First-principles data

In2SnTe [I-42d] was studied in r²SCAN+rVV10, where its volume equals 36 Å³ per atom.